- rhombohedral K₂BaMo₂O₈ [R3̄m]: MACE-MPA-0+D3(BJ) (machine-learned potential) elastic constant C44 14.40 GPa, Poisson's ratio (Hill average) 0.328, longitudinal speed of sound in a polycrystal 3.742 km/s, transverse speed of sound in a polycrystal 1.895 km/s, elastic Debye temperature 242.3 K
- MgCu₂ contact on α-Ga₂O₃(0001): r2SCAN with HSE06 band edges (remark: this method failed its lab check) electron barrier 0.31 eV, hole barrier 4.32 eV
- monoclinic VNb₂N₃ [Cm]: PET-OMAD-S (machine-learned potential) formation energy -1.32 eV per atom
- Ba3Si6O9N4 [P3]: HSE06 theoretical least direct gap 6.33 eV, theoretical band gap with spin-orbit coupling 6.05 eV
- hexagonal BaCdGe [P6₃/mmc], hole-type charge carriers: HSE06 + spin-orbit coupling Seebeck coefficient at 600 K (doping 1e+18 per cm³) 1 μV/K, Seebeck coefficient at 600 K (doping 1e+19 per cm³) 6 μV/K, Seebeck coefficient at 600 K (doping 1e+20 per cm³) 47 μV/K
- monoclinic K₂TlCaCl₆ [P2₁/c]: r2SCAN+rVV10 electrons per atom (filled shells, K 3p) 6.0, band centre from the valence band top (filled shells, K 3p) -12.52 eV, electrons per atom (filled shells, Tl 6s) 1.5, band centre from the valence band top (filled shells, Tl 6s) -4.40 eV, electrons per atom (filled shells, Tl 6p) 1.1, electrons per atom (filled shells, Cl 3p) 5.6
- orthorhombic BaSr₂Cd₄ [Immm]: r²SCAN resistivity times mean free path along worst axis 25.2 ×10⁻¹⁶ Ω m²
- orthorhombic YMg₅Ir [Cmcm]: r²SCAN permittivity at 633 nm (ε1) -11, permittivity at 633 nm (ε2) 16